1. ZrTa₂MoB₄ [Pmm2]: TPSS conventional cell volume (Z = 1) 91.82 Å³
2. RbLiTeI₆ [P312]: r²SCAN+rVV10 unit cell volume 390.8 Å³, number of atoms in the cell 9, volume per atom 43.42 Å³
3. ordered TiSi₀.₇₅Ge₀.₂₅ [P2/m]: r²SCAN unit cell volume 118.6 Å³, number of atoms in the cell 8
4. NaHTe [R3m]: rev-vdW-DF2 cell volume (hexagonal axes, Z = 3) 216.7 Å³, volume per atom 24.08 Å³
5. sinoite (Si₂N₂O): OFR2 cell volume V 238.7 Å³, number of atoms in the cell 20
6. Sr₂InBi₅ [I4/mmm]: HSE volume of the conventional unit cell 503.2 Å³, number of formula units Z 2
7. Fe2GaAl [I4/mmm]: r²SCAN cell volume V 101.3 Å³, number of formula units Z 2
8. B₂O₃ [P6̄2m]: GGA-PBE unit-cell volume (15 atoms) 425.6 Å³